Simulation summary

## MgSnN2 (I-42d), Al on Sn's site
r2SCAN with HSE06 band edges results
remark: further charges may be stable
300 K emission peak width (FWHM) for capture of a CBM electron by the 0 charge state: 0.44 eV